Calculated properties

Within HSE06+D3(BJ), Hf₂ZrPbSe₈ (P3m1, No. 156) is found to have a cell volume V (Z = 1) of 292.1 Å³. Within PET-OMat-S (machine-learned potential), PtRh₅Al₆ (Cmmm, No. 65) is found to have a unit-cell volume of 329.4 Å³ and a number of atoms in the cell of 24. Within SevenNet-0 (machine-learned potential), CdSnSe (R3m, No. 160) (remark: doubtful: it relaxed to a cell whose proportions differ from the given one's by over 8%) is found to have a volume of the conventional unit cell (hexagonal axes) of 275.6 Å³ and a number of formula units Z of 3. Ba₈PdPtP₂ (C2/m, No. 12) was studied in r²SCAN, where its conventional cell volume equals 1177 Å³ and its number of atoms in the cell equals 24. Within PBEsol, LaScFe₄ (F-43m, No. 216) is found to have a unit cell volume (24 atoms) of 356.9 Å³. Al₄B₄N₄As₃P (P-6m2, No. 187) was studied in r²SCAN+D3(BJ)-ATM, where its cell volume (Z = 1) equals 249.1 Å³ and its volume per atom equals 15.57 Å³. Cs2TiSe3 (Cmcm) was studied in PBE, where its conventional cell volume equals 868.6 Å³ and its number of atoms in the cell equals 24. Within PBEsol, Pd2AgSn4 (R-3m) is found to have a cell volume (hexagonal axes, Z = 3) of 453.4 Å³ and a volume per atom of 21.59 Å³.